First-principles data

orthorhombic Cu2CoSiS4 (Pmn21, orthorhombic) | DFT (r2SCAN) | shortest Si–S bond length 2.14 Å | shortest Co–S bond length 2.26 Å | shortest Cu–S bond length 2.27 Å